Computed values

Be3ZnS3Se (No. 156) by MACE-MPA-0 (machine-learned potential) (remark: without LO-TO splitting) -> highest Γ-point phonon frequency 587 1/cm
wurtzite-stannite CZSiS, -1.5% isotropic strain within the (001) plane by r2SCAN meta-GGA (remark: without LO-TO splitting) -> highest Γ-point phonon frequency 530 1/cm
Zr2N2S (No. 164) by r2SCAN meta-GGA (remark: without LO-TO splitting) -> highest Γ-point phonon frequency 587 1/cm
TaGe2 (P6222), +1.5% shear strain between [0001] and [1-100] by DFT (PBEsol) (remark: without LO-TO splitting) -> highest Γ-point phonon frequency 251 1/cm
MnZr2TaO8 (No. 12) by r²SCAN+U (remark: without LO-TO splitting) -> highest Γ-point phonon frequency 848 1/cm
HfTaNbC3 (No. 44), -1% [100] uniaxial strain by DFT (PBEsol) (remark: without LO-TO splitting) -> highest Γ-point phonon frequency 655 1/cm
Ba2FeLi (R3m) by r2SCAN meta-GGA (remark: not the ground state; doubtful: the run may have ended in a false, metastable or unconverged electronic or spin state; without LO-TO splitting) -> highest Γ-point phonon frequency 258 1/cm
CsGaBiH (No. 156) by DFT (PBEsol) (remark: without LO-TO splitting) -> highest Γ-point phonon frequency 1552 1/cm
Hf2NbSi2Ge (No. 65) by PET-MAD-S 1.6 (machine-learned potential) (remark: without LO-TO splitting) -> highest Γ-point phonon frequency 339 1/cm
Mn2CoGe (No. 216), -3% (001) biaxial strain, out-of-plane dimension fixed by r2SCAN meta-GGA (remark: doubtful: the run may have ended in a false, metastable or unconverged electronic or spin state; without LO-TO splitting) -> highest Γ-point phonon frequency 301 1/cm
SrCu3Ge4O12 (No. 204) by MACE-MPA-0 (machine-learned potential) (remark: without LO-TO splitting) -> highest Γ-point phonon frequency 584 1/cm
YCu3(OH)6Cl3 (No. 164) by r2SCAN meta-GGA (remark: without LO-TO splitting) -> highest Γ-point phonon frequency 3560 1/cm
L21 ScCo2Sn, under 5 GPa pressure by HISS (remark: doubtful; without LO-TO splitting) -> highest Γ-point phonon frequency 283 1/cm
Cs2LiNd(BO3)2 (No. 57) by r2SCAN meta-GGA (remark: without LO-TO splitting) -> highest Γ-point phonon frequency 1351 1/cm
SrNiSeO6 (No. 149) by DFT-LDA (remark: without LO-TO splitting) -> highest Γ-point phonon frequency 718 1/cm
CsKPdC2 (No. 156) by DFT (PBEsol) (remark: without LO-TO splitting) -> highest Γ-point phonon frequency 1828 1/cm